According to r2SCAN, B2 ScCo has a unit cell volume (2 atoms) of 30.90 Å³.
At the LDA level, Y4Hf5N10 (P2/m, no. 10) shows a cell volume V of 247.4 Å³ and a number of atoms in the cell of 19.
At the PBEsol level, InGa2P2Sb (Cm, no. 8) shows a unit cell volume of 292.2 Å³ and a number of atoms in the cell of 12.
At the PBE+U level, Co2TlO3 (P-1, no. 2) shows a volume of the unit cell (12 atoms) of 247.2 Å³.
At the r2SCAN level, WMo2Ru5 (Fmm2, no. 42) shows a unit cell volume (32 atoms) of 458.2 Å³.
According to rev-vdW-DF2, stannite Cu2ZnGeS4 (I-42m) has a conventional cell volume (Z = 2) of 305.3 Å³.
At the r2SCAN level, CaRuSiSe5 (P212121, no. 19) shows a unit cell volume of 732.2 Å³ and a number of formula units Z of 4.
According to r2SCAN, Hg6S4SeTe (P3m1, no. 156) has a unit cell volume (12 atoms) of 338.9 Å³.
At the PBE level, InGaSb2 (P3m1, no. 156) shows a volume of the conventional unit cell of 133.0 Å³ and a number of formula units Z of 1.
According to r2SCAN, UZrB24 (R-3m) has a unit cell volume (hexagonal axes, 78 atoms) of 615.4 Å³.
According to r2SCAN+D3, LiCuVO4 (Imma, no. 74) has a unit cell volume of 278.6 Å³, a number of formula units Z of 4 and a volume per atom of 9.950 Å³.
According to SevenNet-0 (machine-learned potential), AuAlTe2 (P3m1, no. 156) has a volume of the conventional unit cell of 125.0 Å³ and a number of atoms in the cell of 4.